SnTeSe4 [P2/m], calculated at 600 K
functional: r2SCAN+rVV10
median mean free path of heat carriers: 17 nm
median heat-carrier speed: 1.9 km s⁻¹
median lifetime of heat-carrying phonons: 7.9 ps

ErS2 [P21/c], at 600 K
functional: DFT (r2SCAN)
median mean free path of heat carriers: 8.9 nm
median heat-carrier speed: 2.3 km s⁻¹
median lifetime of heat-carrying phonons: 3.7 ps

D8₈ Mn5Si3, calculated at 600 K
functional: DFT (r2SCAN)
median mean free path of heat carriers: 11 nm
median heat-carrier speed: 3.4 km s⁻¹
median lifetime of heat-carrying phonons: 3.3 ps

Ga3In2As3S3 [Pmm2], calculated at 600 K
functional: r2SCAN+rVV10
median mean free path of heat carriers: 14 nm
median heat-carrier speed: 1.9 km s⁻¹
median lifetime of heat-carrying phonons: 9.0 ps

MgSb2O4 [P4_2/mbc], calculated at 600 K
functional: DFT (r2SCAN)
median mean free path of heat carriers: 7.5 nm
median heat-carrier speed: 2.2 km s⁻¹
median lifetime of heat-carrying phonons: 4.1 ps

Al4CaBaO8 [Imm2], calculated at 600 K
functional: DFT (r2SCAN)
median mean free path of heat carriers: 4.5 nm
median heat-carrier speed: 2.7 km s⁻¹
median lifetime of heat-carrying phonons: 2.2 ps

RhCrZnO4 [Imma], calculated at 600 K
functional: r2SCAN+U
median mean free path of heat carriers: 100 nm
median heat-carrier speed: 3.4 km s⁻¹
median lifetime of heat-carrying phonons: 24 ps

In2TlRb3O6 [C2/m], calculated at 300 K
functional: DFT (r2SCAN)
median mean free path of heat carriers: 25 nm
median heat-carrier speed: 2.3 km s⁻¹
median lifetime of heat-carrying phonons: 9.3 ps

Sr3AsN [Pnma], calculated at 300 K
functional: r2SCAN+rVV10
median mean free path of heat carriers: 4.5 nm
median heat-carrier speed: 2.4 km s⁻¹
median lifetime of heat-carrying phonons: 3.1 ps

CrIn2TeO8 [Cmmm], calculated at 600 K
functional: DFT (r2SCAN)
median mean free path of heat carriers: 23 nm
median heat-carrier speed: 3.6 km s⁻¹
median lifetime of heat-carrying phonons: 5.6 ps

Na4FePtO6 [C2], at 300 K
functional: r2SCAN+U
median mean free path of heat carriers: 25 nm
median heat-carrier speed: 3.2 km s⁻¹
median lifetime of heat-carrying phonons: 7.5 ps

ordered Cd0.75Zn0.25S [P-43m], calculated at 300 K
functional: DFT (r2SCAN)
median mean free path of heat carriers: 140 nm
median heat-carrier speed: 2.0 km s⁻¹
median lifetime of heat-carrying phonons: 64 ps

Na5GdMo4O16 [I41/a], at 300 K
functional: DFT (r2SCAN)
median mean free path of heat carriers: 18 nm
median heat-carrier speed: 2.2 km s⁻¹
median lifetime of heat-carrying phonons: 7.3 ps

Ga5AgSe8 [P-42m], calculated at 600 K
functional: r2SCAN+rVV10
median mean free path of heat carriers: 11 nm
median heat-carrier speed: 1.6 km s⁻¹
median lifetime of heat-carrying phonons: 6.7 ps

CuBaP [P-6m2], calculated at 300 K
functional: DFT (r2SCAN)
median mean free path of heat carriers: 40 nm
median heat-carrier speed: 2.4 km s⁻¹
median lifetime of heat-carrying phonons: 14 ps

Zn2GeSiAs4 [I-4], calculated at 300 K
functional: DFT (r2SCAN)
median mean free path of heat carriers: 250 nm
median heat-carrier speed: 2.6 km s⁻¹
median lifetime of heat-carrying phonons: 70 ps

VMgO2 [R-3m], calculated at 300 K
functional: r2SCAN+U
median mean free path of heat carriers: 37 nm
median heat-carrier speed: 4.5 km s⁻¹
median lifetime of heat-carrying phonons: 7.7 ps

Sr2FeNbO6 [P21/c], at 300 K
functional: r2SCAN+U
median mean free path of heat carriers: 3.2 nm
median heat-carrier speed: 2.7 km s⁻¹
median lifetime of heat-carrying phonons: 1.6 ps

SrMnPF [P4/nmm], at 600 K
functional: DFT (r2SCAN)
median mean free path of heat carriers: 15 nm
median heat-carrier speed: 2.6 km s⁻¹
median lifetime of heat-carrying phonons: 5.1 ps

RuP2O7 [P-1], calculated at 600 K
functional: DFT (r2SCAN)
median mean free path of heat carriers: 21 nm
median heat-carrier speed: 3.5 km s⁻¹
median lifetime of heat-carrying phonons: 4.9 ps

olivine-type Ca2SiS4, calculated at 600 K
functional: DFT (r2SCAN)
median mean free path of heat carriers: 17 nm
median heat-carrier speed: 2.6 km s⁻¹
median lifetime of heat-carrying phonons: 5.8 ps

cubic TiC, calculated at 300 K
functional: DFT (r2SCAN)
median mean free path of heat carriers: 66 nm
median heat-carrier speed: 5.2 km s⁻¹
median lifetime of heat-carrying phonons: 12 ps

CoPS [Pbca], calculated at 300 K
functional: DFT (r2SCAN)
median mean free path of heat carriers: 72 nm
median heat-carrier speed: 4.3 km s⁻¹
median lifetime of heat-carrying phonons: 19 ps

W2NdKO8 [C2/m], calculated at 600 K
functional: DFT (r2SCAN)
median mean free path of heat carriers: 12 nm
median heat-carrier speed: 2.3 km s⁻¹
median lifetime of heat-carrying phonons: 4.0 ps